{"compound": "Cs3PtH5", "space_group": "P4/mbm", "method": "PET-MAD corrected by r²SCAN, by classical dynamics", "remark": "an upper limit", "log10 of H's tracer diffusion coefficient (or its upper limit) at 600 K with 2% of its sites empty, in dynamics under a potential corrected by DFT [cm²/s]": -7.76, "log ionic conductivity of H (or its upper limit) at 600 K with 2% of its sites empty [log₁₀ of S/cm]": -2.94}